Compound, Space group, Method, m*_DOS (electrons) [m_e], Effective density of states in the conduction band at 300 K [cm^-3], Energy separation to the next conduction band [eV], m_h [m_e], Valence-band density-of-states effective mass [m_e], N_v at 300 K [cm^-3]
BaBe4Li2O6, P4/ncc, r2SCAN, 2.6, 1e+20, 0.00, 3.3, 7.6, 5.3e+20
BaCaO4Ti, P2_1/m, r2SCAN, 0.72, 1.5e+19, 0.22, 3.7, 7.6, 5.2e+20